Simulation summary

phonons alone in r²SCAN, at 300 K predicts that N2 Sc3 [P-3m1] has a r2SCAN electron mean free path at 300 K of 10.0 nm. phonons alone in r²SCAN, at 300 K predicts that Li2 Ni5 Si1 [Pbam] has a r2SCAN electron mean free path at 300 K of 7.9 nm. phonons alone in r²SCAN, at 300 K gives Dy2 Hf1 Ru3 [P4/mmm] a r2SCAN electron mean free path at 300 K of 18.3 nm. phonons alone in r²SCAN, at 300 K predicts that Ga1 N3 Ti4 [P6₃/mmc] has a r2SCAN electron mean free path at 300 K of 10.7 nm.